DFT results

Q: What does HSE give for SnSi₇N₁₀ (Pc, no. 7)?
A: The theoretical least direct gap is 4.14 eV, the theoretical band gap with spin-orbit coupling is 3.72 eV and the theoretical least direct gap with spin-orbit coupling is 4.10 eV.

Task: estimate the HSE result for MgBe₂P₂ (P3̄m1, no. 164).
Answer: theoretical least direct gap 3.52 eV, density 2.44 g/cm³ and energy above competing phases -86 meV/atom